Calculated properties

r2SCAN gives Ca3MgIn in Cmcm a bandwidth of hyperbolic dispersion of 0.00 eV and an average interband ε₂ between 800 and 2500 nm of 38.

r2SCAN gives CuPdNb in I4mm a bandwidth of hyperbolic dispersion of 0.00 eV and an average interband ε₂ between 800 and 2500 nm of 54.

r2SCAN gives Cu3SeS in P63mc a bandwidth of hyperbolic dispersion of 0.13 eV and an average interband ε₂ between 800 and 2500 nm of 8.9.

r2SCAN gives In6PdRhBa2 in Immm a bandwidth of hyperbolic dispersion of 0.00 eV and an average interband ε₂ between 800 and 2500 nm of 34.